Computed values

| compound | symmetry | functional | remark | result |
|---|---|---|---|---|
| Zn$_{3}$SeS$_{2}$ | Cc | r²SCAN | without LO-TO splitting | highest Γ-point phonon frequency 326 1/cm |
| Sn$_{2}$IrLa$_{2}$ | C2/m | r²SCAN | - | imaginary part of the dielectric constant due to interband transitions at 0.5 eV 36; imaginary part of the dielectric constant due to interband transitions at 0.75 eV 28; imaginary part of the dielectric constant due to interband transitions at 1 eV 21; imaginary part of the dielectric constant due to interband transitions at 1.25 eV 18; imaginary part of the dielectric constant due to interband transitions at 1.5 eV 17; imaginary part of the dielectric constant due to interband transitions at 2 eV 19 |
| RhPd3In4 | P4/mmm | r²SCAN | - | single-crystal elastic constant C11 150 GPa; single-crystal elastic constant C13 135 GPa; single-crystal elastic constant C33 155 GPa; single-crystal elastic constant C44 63.9 GPa; single-crystal elastic constant C66 60.5 GPa |
| Zn$_{3}$Ba$_{4}$ | R-3m | r²SCAN | - | G 10.5 GPa; modulus of elasticity in tension 26.2 GPa; negative ratio of transverse to axial strain 0.25; calculated density 4.54 g/cm³; bulk modulus 17.4 GPa; A$_{U}$ 0.11 |